First-principles data

Formula & Space group & System & Method & Remark & Result \\
\hline
BABF & P$\bar{6}$2c, #190 & at T = 600 K & r²SCAN & - & heat-carrier mean free path (median) 6.2 nm; median velocity of the phonons responsible for heat conduction 2.6 km/s; median lifetime of heat-carrying phonons 2.4 ps \\
YbKO$_{2}$ & P6$_{3}$/mmc, #194 & - & r²SCAN & - & electric field gradient V$_{zz}$ at K -4.80 ×10²¹ V/m²; asymmetry parameter of the electric field gradient at K 0.00; magnitude of the K quadrupole coupling constant 6.99 MHz; highest ν$_{NQR}$(K) 3.50 MHz; electric field gradient V$_{zz}$ at O 0.73 ×10²¹ V/m²; asymmetry parameter of the electric field gradient at O 0.00 \\
Mg2Ag3Zn & Cmmm & - & r²SCAN & metallic, and in good metals electrons carry most of the heat & ratio of bulk modulus to shear modulus 2.42; longitudinal wave velocity 4.15 km/s; sound velocity v$_{T}$ (shear mode) 2.14 km/s; Debye velocity 2.40 km/s; Debye characteristic temperature 277 K; minimum lattice thermal conductivity 0.71 W/(m·K) \\
ordered AgGaTe$_{0.5}$Se$_{1.5}$ & C2, #5 & at T = 300 K & r²SCAN+rVV10 & - & 50% thermal conductivity accumulation frequency 37 cm^-1; 90% thermal conductivity accumulation frequency 97 cm^-1 \\